DFT results

compound	space group	observed	method	strongest Raman line [cm-1]	strongest Raman line percent of area	strongest Raman line efficiency [×10⁻⁹ per cm per sr]	total Raman efficiency [×10⁻⁹ per cm per sr]	mean electronic permittivity
LaY₃O₆	C2	-	r²SCAN	358	15	42	290	3.83
K₃GaO₃	C2/m	-	r²SCAN	649	31	36	120	2.76
YAl₃O₆	C2/c	-	r²SCAN	151	13	11	83	3.26
Ba2DySbO6	Fm-3m	-	r²SCAN	764	55	92	170	3.97
CuMg2GaSe4	I-42m	-	r²SCAN	167	45	2900	6500	6.14
Ta₂Pt₃S₈	Pbam	-	r²SCAN	283	21	8400	39000	10.28
Ba2MgB6O12	R-3	-	r²SCAN	145	16	18	110	2.83
hexagonal GaTe	-	GaTe (C2/m): electronic permittivity = 6.2	r2SCAN+rVV10 and r2SCAN	103	94	9500	10000	8.43
K₂LiVO₄	C2/m	-	r²SCAN	882	21	64	310	2.78
Zn2Ge3O8	C2/m	-	r²SCAN	698	39	74	190	3.73
IrAsTe	P2₁3	-	r²SCAN	229	50	3700	7500	17.07
Y2ScInS6	R3	-	r²SCAN	311	13	280	2200	6.56